First-principles data

crystal & space group & theory & result \\
\hline
orthorhombic RbSnH & Ama2, no. 40 & DFT (r2SCAN) & orientationally averaged effective hole mass (harmonic average) 0.713 mₑ; Voigt–Reuss–Hill shear modulus 7.97 GPa; aggregate Young's modulus Y (VRH) 20.26 GPa; Poisson's ratio (Voigt–Reuss–Hill average) 0.271; longitudinal acoustic velocity (polycrystalline average) 2.624 km s⁻¹ \\
orthorhombic K₂PdF₃Cl & Amm2, no. 38 & SevenNet-0 (machine-learned potential) & wavenumber of the lowest-lying optical phonon at the Brillouin zone centre (negative if imaginary) 60.23 cm⁻¹ \\